With r²SCAN+U shifted to the HSE06 gap, we obtain for Na3Cr3SnO8 (space group R-3m) a refractive index at 589 nm (E ⊥ c) of 1.98 and a refractive index at 589 nm for light polarized along c of 1.81. With r²SCAN shifted to the HSE06 gap, we obtain for Sr3IrO6 (space group R-3) a refractive index at 589 nm (E ⊥ c) of 2.47 and a refractive index at 589 nm for light polarized along c of 2.32.